Simulation summary

Task: estimate the HSE06 result for MgZrPd2 (space group P4/mmm) (remark: doubtful: it includes the strain energy of another functional's geometry).
Answer: enthalpy of formation -0.79 eV atom⁻¹

Q: What does BEEF-vdW, with its ensemble's spread give for PrPt (space group Pnma)?
A: The enthalpy of formation is -1.13 eV atom⁻¹.
As measured, PrPt (Cmcm) has a formation enthalpy of -1.072 eV/atom (298 K, high temperature calorimetry).